With DFT-HSE06, we obtain for CeSiO4 (I41/amd) a cell volume (Z = 4) of 300.0 Å³ and a volume per atom of 12.50 Å³.

Calculations on Nb2TeSeS2 (Pm) with rVV10 yield a unit cell volume (12 atoms) of 269.9 Å³ and a volume per atom of 22.49 Å³.